r2SCAN+U predicts that BaMnSe2O8 in R-3 (at 300 K) has a median free path (heat carriers) of 8.6 nm, a median speed (heat carriers) of 2.1 km/s and a median lifetime (heat carriers) of 3.6 ps.
r2SCAN+rVV10 gives SnP2Se6 in R3 (at 600 K) a median free path (heat carriers) of 22 nm, a median speed (heat carriers) of 1.9 km/s and a median lifetime (heat carriers) of 9.6 ps.
DFT (r2SCAN) gives B2 CuPd in Pm-3m (at 600 K) a median free path (heat carriers) of 2.8 nm, a median speed (heat carriers) of 2.8 km/s and a median lifetime (heat carriers) of 0.90 ps.
DFT (r2SCAN) predicts that Mg2AlO5B in Pbam (at 600 K) has a median free path (heat carriers) of 13 nm, a median speed (heat carriers) of 5.3 km/s and a median lifetime (heat carriers) of 2.0 ps.